CdI2-type YbI2 [P-3m1]; GGA-PBE; volume of the unit cell: 138.4 Å³; number of formula units Z: 1; volume per atom: 46.15 Å³
KGaS₂ (potassium thiogallate) [Pna2₁, No. 33]; r²SCAN; cell volume V (16 atoms): 408.6 Å³; volume per atom: 25.54 Å³
Li₄I₂BrCl [I4̄, No. 82]; r²SCAN+rVV10; unit cell volume: 431.2 Å³; number of formula units Z: 2
Zr₅Sc₂O₁₃ [R3, No. 146]; HSE; cell volume (hexagonal axes): 1366 Å³; number of formula units Z: 6
PbHgSSe [P2/m]; PET-OMAD-S (machine-learned potential); cell volume V (8 atoms): 193.7 Å³
Ga₂HgSe₂Te₂ [C2, No. 5]; r²SCAN; unit cell volume (Z = 2): 413.3 Å³
Y3NiSn2 [Pnma]; r²SCAN; volume of the unit cell (24 atoms): 611.5 Å³
MoVSiC₃ [P3m1, No. 156]; PET-MAD-S 1.6 (machine-learned potential); volume of the unit cell (6 atoms): 69.12 Å³; volume per atom: 11.52 Å³
C₂₉H₄ [P1̄, No. 2]; r²SCAN+rVV10; unit cell volume (Z = 2): 538.6 Å³
SiGe₅N₈ [I4̄, No. 82]; PET-OMat-S (machine-learned potential); conventional cell volume (28 atoms): 316.8 Å³
BSe (boron monoselenide) [Fm3̄m, No. 225]; r²SCAN+rVV10; conventional cell volume (8 atoms): 103.5 Å³
FeCaSrBaO₆ [P4₂/mmc, No. 131]; GGA-PBEsol; volume of the unit cell (20 atoms): 264.2 Å³
Ir2Rh3NiAl6 [Pmmm]; r²SCAN; volume of the conventional unit cell: 156.9 Å³; number of formula units Z: 1
Sc₃Fe₂B₂N₃ [I4/mmm, No. 139]; r²SCAN; unit cell volume: 208.2 Å³; number of formula units Z: 2
Na₂ZrF₆ (disodium hexafluorozirconate) [P1̄, No. 2]; r²SCAN; volume of the unit cell (18 atoms): 239.4 Å³
NbP2Se7 [R-3c]; r²SCAN+rVV10; unit cell volume (hexagonal axes, 60 atoms): 1625 Å³; volume per atom: 27.08 Å³
SbVTe₄ [Pmn2₁, No. 31]; GGA-PBEsol; volume of the conventional unit cell: 319.6 Å³; number of formula units Z: 2; volume per atom: 26.64 Å³
Mg₂Hg₅Te₇ [R3̄m, No. 166]; PET-OMat-S (machine-learned potential); cell volume V (hexagonal axes): 1200 Å³; number of formula units Z: 3; volume per atom: 28.57 Å³
Mg3CdS4 [Pmn21]; r²SCAN; volume of the conventional unit cell: 373.1 Å³; number of formula units Z: 2; volume per atom: 23.32 Å³
sarcopside-type ferrous orthophosphate; r²SCAN+U; unit cell volume: 303.7 Å³; number of atoms in the cell: 26
AgNbGe₂ [P4/nmm, No. 129]; HSE; volume of the unit cell: 133.2 Å³; number of formula units Z: 2; volume per atom: 16.65 Å³
Sn2Si4CGe5 [P3m1]; r²SCAN; unit-cell volume (12 atoms): 261.2 Å³; volume per atom: 21.77 Å³
Co3In2 [R-3m]; PET-OMat-S (machine-learned potential); cell volume V (hexagonal axes, Z = 6): 463.5 Å³; volume per atom: 15.45 Å³
Li₂SiO₃ (lithium metasilicate) [Cc, No. 9]; HSE; cell volume V: 235.9 Å³; number of atoms in the cell: 24; volume per atom: 9.830 Å³
KCs₂AsF₆ [Fm3̄m, No. 225]; SevenNet-l3i5 (machine-learned potential); unit cell volume: 834.4 Å³; number of formula units Z: 4; volume per atom: 20.86 Å³
Pd₂Pt₅Mg [I4/mmm, No. 139]; GGA-PBEsol; cell volume V (16 atoms): 237.4 Å³; volume per atom: 14.84 Å³
Mg₅In₆O₂₄P₄ [C2/m, No. 12]; r²SCAN+rVV10; cell volume (78 atoms): 883.7 Å³
TaAg₃S₃Te [R3m, No. 160]; r²SCAN; unit-cell volume (hexagonal axes, Z = 3): 696.0 Å³; volume per atom: 29.00 Å³
Al₃Ge₂Sb₂ [R3, No. 146]; r²SCAN; unit cell volume (hexagonal axes): 1126 Å³; number of atoms in the cell: 42
Al₂BaSiSe₆ [P1, No. 1]; MACE-MPA-0 (machine-learned potential); unit cell volume (Z = 1): 276.1 Å³
In₃AgSe₅ [P1, No. 1]; r²SCAN+rVV10; unit cell volume: 251.5 Å³; number of atoms in the cell: 9
SnNiSi₂As₄ [I4̄2m, No. 121]; HSE06+D3; cell volume V: 335.7 Å³; number of formula units Z: 2